Simulation summary

[PET-MAD-S 1.6 (machine-learned potential)] cubic perovskite O3PbZr: unit cell volume = 71.82 Å³, number of formula units Z = 1
[PBE+U] FGdO3Te [P-1, no. 2]: unit cell volume = 221.4 Å³, number of atoms in the cell = 12, volume per atom = 18.45 Å³
[r2SCAN] AlCo2Ir2MgTi2 [P-4m2, no. 115]: unit cell volume (8 atoms) = 109.6 Å³
[PBEsol] FeB-type BMn: unit cell volume (8 atoms) = 64.68 Å³
[r²SCAN+rVV10] Al2GeS4 [P-3m1, no. 164]: unit cell volume = 148.4 Å³, number of formula units Z = 1
[PBEsol] IrNb [Pmma, no. 51]: unit cell volume (4 atoms) = 62.60 Å³
[HISS] Hf2IrTi3 [R-3m, no. 166]: unit cell volume (hexagonal axes, Z = 3) = 324.6 Å³, volume per atom = 18.03 Å³
[PBE] CeCoSi2 [Cmcm, no. 63]: unit cell volume = 268.8 Å³, number of formula units Z = 4